First-principles data

Calculations on ilmenite cadmium metastannate (R-3, no. 148) with LDA yield a unit cell volume (hexagonal axes, Z = 6) of 381.2 Å³.
Calculations on KV4O9 (Pmn21, no. 31) with PBE+U yield a cell volume of 353.9 Å³, a number of atoms in the cell of 28 and a volume per atom of 12.64 Å³.